Simulation summary

With r²SCAN+rVV10 with HSE06 band edges, we obtain for CaMg$_{2}$N$_{2}$(0001) [P$\bar{3}$m1] with a Ru(0001) [P6$_{3}$/mmc] overlayer (remark: this method failed a lab check: a barrier's change between two metals on one substrate) an electron barrier of 2.58 eV and a hole barrier of 0.73 eV.

Calculations on TiCoNiAl$_{3}$ (I4/mmm) with PBEsol yield an energy of mixing from TiNi2Al3 and TiCo2Al3 in the P4/mmm structure of 17.32 meV/atom, a Poisson's ratio (Hill average) of 0.275, a longitudinal speed of sound in a polycrystal of 7.012 km/s, a transverse speed of sound in a polycrystal of 3.905 km/s and an elastic Debye temperature of 551.7 K.

Calculations on In$_{2}$GaAlS$_{4}$ (I$\bar{4}$) with TASK yield a mean electron effective mass of 0.49 m_e.

With r²SCAN+rVV10 with HSE06 band edges, we obtain for Sr$_{2}$PdO$_{3}$(001) [Immm] with a Nb$_{3}$Se$_{4}$(10$\bar{1}$0) [P6$_{3}$/m] overlayer (remark: this method failed a lab check: a barrier's change between two metals on one substrate) an electron barrier of 0.43 eV and a hole barrier of 1.60 eV.

Calculations on BaZrO$_{3}$(100) [Pm$\bar{3}$m] deposited on TeO$_{2}$(101) [P4$_{1}$2$_{1}$2] with r²SCAN+rVV10 yield a work of separation of 1.22 J/m², a shortest distance across of 2.03 Å and an interface dipole of -0.48 eV.

Calculations on Cs$_{2}$TaSBr$_{5}$ (I4mm) with r²SCAN+rVV10 yield a formation energy of -1.6 eV/atom.

Calculations on Sr$_{2}$HfH$_{8}$ (C2/m) with optB88-vdW (remark: doubtful: it includes the strain energy of another functional's geometry) yield a formation energy of -0.4 eV/atom.

With r²SCAN+U, we obtain for Li$_{3}$NiCo$_{2}$O$_{6}$ (C2/m) a field gradient Vzz (Ni) of -10.5 ×10²¹ V/m², a field gradient's asymmetry (Ni) of 0.08, a quadrupole coupling size (Ni) of 41.2 MHz, a highest NQR line (Ni) of 20.6 MHz, a field gradient Vzz (Co) of 1.96 ×10²¹ V/m² and a field gradient's asymmetry (Co) of 0.21.

With r2SCAN, we obtain for RbAg(SO$_{4}$)$_{2}$ (C2/m) an electron density of states mass of 8.7 m_e, an effective density of conduction states at 300 K of 6.4e+20 per cm³, a hole mass of 3.9 m_e, a hole density of states mass of 12 m_e, an effective density of valence states at 300 K of 1e+21 per cm³ and a distance to the next valence band of 0.05 eV.

With r2SCAN, we obtain for SrMgZn$_{2}$Ga (I4mm) an absorption of a small sphere in water (400 to 700 nm) of 18 μm²/μm³ and an absorption of a small sphere in water (700 to 1350 nm) of 5.3 μm²/μm³.

Calculations on ordered CaIn$_{0.5}$Al$_{0.5}$ (Amm2) with r2SCAN yield a states at the Fermi level of 0.41 per eV per atom.

With r2SCAN, we obtain for Ca$_{3}$Rh$_{7}$B$_{2}$ (R$\bar{3}$m) a width of hyperbolic range of 0.00 eV and a mean interband ε2 from 800 to 2500 nm of 57.

With r²SCAN+rVV10, we obtain for C$_{3}$H$_{2}$F$_{3}$N (P2$_{1}$2$_{1}$2$_{1}$) a nearest neighbours (C–H) of 1.09 Å, a nearest neighbours (C–N) of 1.16 Å and a nearest neighbours (C–F) of 1.34 Å.

Calculations on Cr$_{5}$B$_{2}$As (I4/mcm) with r2SCAN yield a largest spin moment within a sphere of 1.83 μB and a best other order less best altermagnet of -61 meV per magnetic atom.

With r²SCAN with HSE06 band edges, we obtain for the point defect Se$_{Ga}$ in Ga$_{5}$P$_{3}$Se$_{3}$ (Pmm2) (site 2h at 0.5 0.16 0.5) (remark: further charges may be stable) a unpaired electrons (charge +1) of 0.00, a unpaired electrons (charge 0) of 1, a unpaired electrons (charge -1) of 0.00 and a unpaired electrons (charge -3) of 0.00.

With r2SCAN, we obtain for CrMnRhZn (F$\bar{4}$3m) (remark: metallic, and in good metals electrons carry most of the heat) a bulk over shear modulus of 2.26, a longitudinal sound speed of 5.17 km/s, a transverse sound speed of 2.73 km/s, a mean sound speed of 3.05 km/s, a Debye temperature of 378 K and a minimum lattice thermal conductivity of 1.0 W/(m K).